We ran PBEsol on trigonal ZnMgGa2Ge2 in P3m1 and found that its conventional cell volume is 111.3 Å³ and its number of formula units Z is 1.

When ScNi2Ga in Fm-3m is calculated with r2SCAN, the cell volume (Z = 4) is 214.6 Å³ and the volume per atom is 13.41 Å³.

When monoclinic ZrGe2 in P2_1/m is calculated with r2SCAN+SOC, the volume of the unit cell (Z = 2) is 109.5 Å³.

When TbThNi2 in Amm2 is calculated with r2SCAN, the unit-cell volume is 164.6 Å³ and the number of atoms in the cell is 8.

We ran r2SCAN on orthorhombic K2FeSe2 in Ibam and found that its unit cell volume (Z = 4) is 579.5 Å³.

When orthorhombic Ca4TlPb3 in Cmmm is calculated with r2SCAN, the volume of the unit cell (Z = 2) is 467.8 Å³.

We ran r2SCAN on cubic Zr31GeN32 in Pm-3m and found that its unit-cell volume (Z = 1) is 772.5 Å³.

When hexagonal LaPtSn in P-6m2 is calculated with r2SCAN, the volume of the conventional unit cell (Z = 1) is 75.08 Å³.

We ran PET-MAD-S 1.6 (machine-learned potential) on monoclinic Ga2SbTe3Se in Cm and found that its unit cell volume (Z = 2) is 445.2 Å³.

We ran LDA on monoclinic Mg5VO6 in C2/m and found that its cell volume is 220.9 Å³ and its number of formula units Z is 2.

When orthorhombic SnCdO2 in Cmc2_1 is calculated with rev-vdW-DF2, the unit cell volume (Z = 4) is 245.0 Å³ and the volume per atom is 15.31 Å³.

We ran r2SCAN on hexagonal Ti2CN in P-6m2 and found that its conventional cell volume (4 atoms) is 46.34 Å³.

We ran r2SCAN on ErAuAg4 in F-43m (remark: not the ground state) and found that its unit cell volume (Z = 4) is 461.9 Å³.

When RbCuO in I4/mmm is calculated with r2SCAN, the cell volume V (Z = 8) is 523.0 Å³.

When tetragonal Ir2NiGa in P4/mmm is calculated with HSE06, the volume of the unit cell (4 atoms) is 51.73 Å³.

We ran PBEsol on orthorhombic TiW2NbSi4 in Pmm2 and found that its cell volume (Z = 1) is 117.5 Å³.